DFT results

InTe2Se (space group P21/m, No. 11)
functional: r²SCAN+rVV10
stiffness coefficient c44: 5.6 GPa
stiffness coefficient c55: 5.3 GPa
stiffness coefficient c66: 26.5 GPa
stiffness coefficient c15: 1.9 GPa
stiffness coefficient c25: 1.7 GPa
stiffness coefficient c35: 3.3 GPa

Li7Nb12O24 (space group P-1, No. 2)
functional: r2SCAN meta-GGA
stiffness coefficient c24: 0.2 GPa
stiffness coefficient c25: 0.4 GPa
stiffness coefficient c26: 0.0 GPa
stiffness coefficient c34: 0.1 GPa
stiffness coefficient c35: -1.6 GPa
stiffness coefficient c36: 0.0 GPa

NiRh3Ga (space group Cmcm)
functional: r2SCAN meta-GGA
stiffness coefficient c44: 142 GPa
stiffness coefficient c55: 113 GPa
stiffness coefficient c66: 141 GPa

Mg4Pd5Sn6 (space group R3m, No. 160)
functional: r2SCAN meta-GGA
stiffness coefficient c11: 127 GPa
stiffness coefficient c12: 65.8 GPa
stiffness coefficient c13: 67.1 GPa
stiffness coefficient c33: 128 GPa
stiffness coefficient c44: 29.0 GPa
stiffness coefficient c14: -1.1 GPa

Cr4O3F9 (space group P1, No. 1)
functional: r²SCAN+U
stiffness coefficient c11: 111 GPa
stiffness coefficient c12: 13.4 GPa
stiffness coefficient c13: 9.1 GPa
stiffness coefficient c22: 162 GPa
stiffness coefficient c23: 51.0 GPa
stiffness coefficient c33: 91.8 GPa

SrSn4Te5 (space group Immm)
functional: r²SCAN+rVV10
stiffness coefficient c11: 78.8 GPa
stiffness coefficient c12: 4.4 GPa
stiffness coefficient c13: 47.4 GPa
stiffness coefficient c22: 124 GPa
stiffness coefficient c23: 5.0 GPa
stiffness coefficient c33: 80.5 GPa

Y2Ni2Si (space group Immm, No. 71)
functional: r2SCAN meta-GGA
stiffness coefficient c44: 30.8 GPa
stiffness coefficient c55: 23.0 GPa
stiffness coefficient c66: 69.8 GPa

Be5Te3Se2 (space group I-4m2)
functional: r2SCAN meta-GGA
stiffness coefficient c11: 137 GPa
stiffness coefficient c12: 20.1 GPa
stiffness coefficient c13: 43.4 GPa
stiffness coefficient c33: 110 GPa
stiffness coefficient c44: 57.5 GPa
stiffness coefficient c66: 35.5 GPa

Ca6Rh2N (space group P21/c, No. 14)
functional: r2SCAN meta-GGA
stiffness coefficient c11: 63.3 GPa
stiffness coefficient c12: 30.7 GPa
stiffness coefficient c13: 26.4 GPa
stiffness coefficient c22: 62.5 GPa
stiffness coefficient c23: 36.2 GPa
stiffness coefficient c33: 58.5 GPa

LaTaNbRu2 (space group I-4m2, No. 119)
functional: r2SCAN meta-GGA
stiffness coefficient c11: 210 GPa
stiffness coefficient c12: 137 GPa
stiffness coefficient c13: 110 GPa
stiffness coefficient c33: 163 GPa
stiffness coefficient c44: 19.8 GPa
stiffness coefficient c66: 61.0 GPa

CuN4O10 (space group P21/m, No. 11)
functional: r²SCAN+rVV10
stiffness coefficient c46: -5.5 GPa

CoMn2RuN4 (space group P1, No. 1)
functional: r2SCAN meta-GGA
stiffness coefficient c24: 3.5 GPa
stiffness coefficient c25: 14.0 GPa
stiffness coefficient c26: -4.4 GPa
stiffness coefficient c34: -5.3 GPa
stiffness coefficient c35: -4.4 GPa
stiffness coefficient c36: 3.4 GPa

La4AuSe2S (space group P2/m, No. 10)
functional: r²SCAN+rVV10
stiffness coefficient c11: 108 GPa
stiffness coefficient c12: 48.0 GPa
stiffness coefficient c13: 56.3 GPa
stiffness coefficient c22: 112 GPa
stiffness coefficient c23: 60.8 GPa
stiffness coefficient c33: 98.8 GPa

AuSiAs (space group C2, No. 5)
functional: r2SCAN meta-GGA
stiffness coefficient c44: 69.2 GPa
stiffness coefficient c55: 69.2 GPa
stiffness coefficient c66: 24.9 GPa
stiffness coefficient c15: -28.3 GPa
stiffness coefficient c25: -5.7 GPa
stiffness coefficient c35: -53.3 GPa

silver subfluoride (Ag2F)
functional: r2SCAN meta-GGA
stiffness coefficient c11: 114 GPa
stiffness coefficient c12: 67.1 GPa
stiffness coefficient c13: 85.1 GPa
stiffness coefficient c33: 215 GPa
stiffness coefficient c44: 17.2 GPa
stiffness coefficient c14: -8.4 GPa

MgCdS2 (space group Cm, No. 8)
functional: r2SCAN meta-GGA
stiffness coefficient c11: 96.6 GPa
stiffness coefficient c12: 39.0 GPa
stiffness coefficient c13: 44.8 GPa
stiffness coefficient c22: 92.1 GPa
stiffness coefficient c23: 50.1 GPa
stiffness coefficient c33: 84.3 GPa